TaC (100) on top of ferroelectric orthorhombic HfO₂ (100)
functional: r2SCAN+rVV10
remark: this method failed a lab check: work of separation
work of separation per unit area: 2.01 J m-2

Cu (001) on a Sr-terminated orthorhombic perovskite-type SrSnO₃ (010) substrate
functional: r2SCAN+rVV10
remark: this method failed a lab check: a work of adhesion's change between two substrates
interface separation energy: 0.880 J m-2
adhesion work (no more than twice the surface energy of the metal): 0.877 J m-2
angle of contact: 124 degrees

MgBr₂ (0001) on top of SnO₂ (100)
functional: r2SCAN+rVV10
work of separation per unit area: 0.234 J m-2
minimum atom–atom distance between film and substrate: 3.19 Å
interfacial dipole shift: -0.301 eV

Fm-3m Au(111) on Pnma YAlO3(100)
functional: r2SCAN+rVV10
remark: this method failed a lab check: work of separation
work of separation per unit area: 0.989 J m-2

Tb (0001) on top of TaTe₂ (20-1)
functional: r2SCAN+rVV10
work of separation per unit area: 2.44 J m-2
minimum atom–atom distance between film and substrate: 3.02 Å
contact potential difference (CPD): -1.67 eV

Au (111) on a molybdenum disilicide-type WSi₂ (001) substrate
functional: r2SCAN+rVV10
interface separation energy: 2.59 J m-2
adhesion work (no more than twice the surface energy of the metal): 2.45 J m-2
angle of contact: 0 degrees
equilibrium interfacial distance d_0: 2.06 Å

K (110) on an olivine-type BeAl₂O₄ (100) substrate
functional: r2SCAN+rVV10
remark: this method failed a lab check: a work of adhesion's change between two substrates
interface separation energy: 1.16 J m-2
adhesion work (no more than twice the surface energy of the metal): 0.26 J m-2
angle of contact: 0 degrees

R-3m Bi(01-12) on I-43d Cu15Si4(110)
functional: r2SCAN+rVV10
work of separation per unit area: 1.53 J m-2
minimum atom–atom distance between film and substrate: 2.55 Å
contact potential difference (CPD): -0.38 eV

Pmn21 Cu2ZnSiS4(010) on C2/c Nb2O5(001)
functional: r2SCAN+rVV10
work of separation per unit area: 0.52 J m-2
minimum atom–atom distance between film and substrate: 2.00 Å
interfacial dipole shift: -0.16 eV

P63/mmc Mg(0001) on R-3m SrSn2As2(0001)
functional: r2SCAN+rVV10
work of separation per unit area: 0.538 J m-2
minimum atom–atom distance between film and substrate: 2.95 Å
contact potential difference (CPD): 0.0929 eV

P2/c ScNbO4(110) on Fm-3m ZrO2(110)
functional: r2SCAN+rVV10
work of separation per unit area: 2.97 J m-2
minimum atom–atom distance between film and substrate: 2.01 Å
interfacial dipole shift: 1.06 eV

Ba₂PCl (10-14) on top of SnO₂ (110), fit 3
functional: r2SCAN+rVV10
work of separation per unit area: 1.47 J m-2
minimum atom–atom distance between film and substrate: 2.55 Å
interfacial dipole shift: -3.48 eV

Cu₃Au (111) on a rhombohedral MoB2-type MoB₂ (01−12) substrate
functional: r2SCAN+rVV10
interface separation energy: 3.51 J m-2
adhesion work (no more than twice the surface energy of the metal): 3.26 J m-2
angle of contact: 0 degrees
equilibrium interfacial distance d_0: 1.70 Å

NiSi₂ (110) on top of TaSi₂ (10-10)
functional: r2SCAN+rVV10
work of separation per unit area: 3.03 J m-2
minimum atom–atom distance between film and substrate: 2.24 Å
contact potential difference (CPD): 0.925 eV

tetragonal GeO₂ (110) on top of CsH (110), fit 2
functional: r2SCAN+rVV10
work of separation per unit area: 0.542 J m-2
minimum atom–atom distance between film and substrate: 2.82 Å
interfacial dipole shift: 2.80 eV

Na (100) on top of Sb (01-15), fit 4
functional: r2SCAN+rVV10
work of separation per unit area: 0.735 J m-2
minimum atom–atom distance between film and substrate: 3.03 Å
contact potential difference (CPD): -1.47 eV

As (0001) on top of CaBr₂ (010)
functional: r2SCAN+rVV10
remark: this method failed a lab check: work of separation
work of separation per unit area: 0.170 J m-2

Bi₂Te₃ bilayer
functional: r2SCAN+rVV10
remark: this method failed a lab check: work of separation
separation energy per unit area: 0.30 J m-2

BaSiN₂ (010) on top of CaMg₂Bi₂ (10-11)
functional: r2SCAN+rVV10
work of separation per unit area: 0.780 J m-2
minimum atom–atom distance between film and substrate: 2.09 Å
interfacial dipole shift: -3.06 eV

C2/m Sr2Ru3O10(110) on Fddd TiSi2(001)
functional: r2SCAN+rVV10
work of separation per unit area: 4.23 J m-2
minimum atom–atom distance between film and substrate: 1.65 Å
contact potential difference (CPD): 2.09 eV

SrSe (100) on top of Sr₃SiO (010)
functional: r2SCAN+rVV10
work of separation per unit area: 0.69 J m-2
minimum atom–atom distance between film and substrate: 2.37 Å
interfacial dipole shift: -0.13 eV

V₂AlC (0001) on top of CuRhO₂ (11-20)
functional: r2SCAN+rVV10
remark: this method failed a lab check: work of separation
work of separation per unit area: 4.82 J m-2

TaN (10-11) (P-62m) on top of YB₁₂ (100)
functional: r2SCAN+rVV10
work of separation per unit area: 3.66 J m-2
minimum atom–atom distance between film and substrate: 1.47 Å
contact potential difference (CPD): -1.06 eV

P-1 HfZrO4(001) [baddeleyite (001)] on Pnma LaBO3(101)
functional: r2SCAN+rVV10
work of separation per unit area: 1.52 J m-2
minimum atom–atom distance between film and substrate: 1.55 Å
interfacial dipole shift: 1.87 eV